Calculated properties

Crystal  Space group  Method  Result
Bi14O16(SeO4)5  C2  r2SCAN  elastic stiffness constant C44 32.2 GPa; elastic stiffness constant C55 36.9 GPa; elastic stiffness constant C66 27.7 GPa; elastic stiffness constant C15 7.9 GPa; elastic stiffness constant C25 -2.4 GPa; elastic stiffness constant C35 5.8 GPa
HfZrMn4  R3m  r2SCAN  elastic stiffness constant C11 203 GPa; elastic stiffness constant C12 4.4 GPa; elastic stiffness constant C13 12.7 GPa; elastic stiffness constant C33 174 GPa; elastic stiffness constant C44 75.9 GPa; elastic stiffness constant C14 5.0 GPa
Mg4Rh7Ge6  Im-3m  r2SCAN  elastic stiffness constant C11 232 GPa; elastic stiffness constant C12 103 GPa; elastic stiffness constant C44 56.1 GPa
Ba2PdBi5  I4mm  r2SCAN+rVV10  elastic stiffness constant C11 60.4 GPa; elastic stiffness constant C12 38.2 GPa; elastic stiffness constant C13 20.8 GPa; elastic stiffness constant C33 47.1 GPa; elastic stiffness constant C44 16.5 GPa; elastic stiffness constant C66 6.2 GPa